Calculated properties

Calculations on Li$_2$TaB$_4$ (No. 191) with DFT (r2SCAN) yield a crystallographic density D$_x$ of 5.11 g/cm³, a cohesive energy per atom of 5.64 eV atom⁻¹ and an electronic density of states at the Fermi level N(E$_F$) of 0.12 per eV per atom.